Simulation summary

ZrAl2Sr3O8 [P-3m1] by r²SCAN → hydrostatic pressure coefficient of the energy gap 28.7 meV/GPa, theoretical change in band gap per unit volumetric strain -3.27 eV, theoretical dE_g^dir/d ln V -3.01 eV, bulk modulus of elasticity 114 GPa
Co3O2F4 [P-1] by r²SCAN+U → hydrostatic pressure coefficient of the energy gap -26.8 meV/GPa, theoretical change in band gap per unit volumetric strain 3.36 eV, theoretical dE_g^dir/d ln V 3.25 eV, normalized volume derivative of the magnetic moment, (V/M)(dM/dV) 0.20, bulk modulus of elasticity 125 GPa
InGa3As4 [P-43m] by r²SCAN+rVV10 → hydrostatic pressure coefficient of the energy gap 93.6 meV/GPa, theoretical change in band gap per unit volumetric strain -6.58 eV, theoretical dE_g^dir/d ln V -6.58 eV, bulk modulus of elasticity 70.3 GPa
Ga3Ca3SbSi2O14 [P321] by r²SCAN → hydrostatic pressure coefficient of the energy gap 55.2 meV/GPa, theoretical change in band gap per unit volumetric strain -6.35 eV, theoretical dE_g^dir/d ln V -6.21 eV, bulk modulus of elasticity 115 GPa
RuRhBaO6 [P312] by r²SCAN → hydrostatic pressure coefficient of the energy gap -9.8 meV/GPa, theoretical change in band gap per unit volumetric strain 0.84 eV, theoretical dE_g^dir/d ln V 0.61 eV, normalized volume derivative of the magnetic moment, (V/M)(dM/dV) 0.64, bulk modulus of elasticity 85.7 GPa
SrAgScS3 [P21/m] by r²SCAN → hydrostatic pressure coefficient of the energy gap -24.1 meV/GPa, theoretical change in band gap per unit volumetric strain 1.35 eV, theoretical dE_g^dir/d ln V 0.83 eV, bulk modulus of elasticity 56.1 GPa
ZnLaPO [R-3m] by r²SCAN → hydrostatic pressure coefficient of the energy gap 23.7 meV/GPa, theoretical change in band gap per unit volumetric strain -2.34 eV, theoretical dE_g^dir/d ln V -2.34 eV, bulk modulus of elasticity 98.6 GPa
CaRu2O6 [P-31m] by r²SCAN → hydrostatic pressure coefficient of the energy gap -8.3 meV/GPa, theoretical change in band gap per unit volumetric strain 0.81 eV, theoretical dE_g^dir/d ln V 0.62 eV, normalized volume derivative of the magnetic moment, (V/M)(dM/dV) 0.26, bulk modulus of elasticity 97.9 GPa